Computed values

NaTl2GdF6 (space group I4/m, no. 87) by DFT (r2SCAN) -> gadolinium 4f occupation number per atom 7.1, barycentre of the filled part of the Gd 4f band referenced to the valence band edge Ev -1.20 eV, fluorine 2p occupation number per atom 5.6, barycentre of the filled part of the F 2p band referenced to the valence band edge Ev -2.05 eV
YSnBi (space group Cmcm, no. 63) by r2SCAN+rVV10 -> bismuth 6s occupation number per atom 1.8, centroid of the occupied Bi 6s PDOS (EF = 0) -11.08 eV, bismuth 6p occupation number per atom 3.3, centroid of the occupied Bi 6p PDOS (EF = 0) -2.95 eV